First-principles data

crystal & space group & functional & remark & refractive index & birefringence & experiment \\
\hline
gamma-CuBr & F-43m & r2SCAN0 & of the electrons alone, at long wavelengths & 1.99 & 0.000 & refractive index = 2.09 (at 656 nm) \\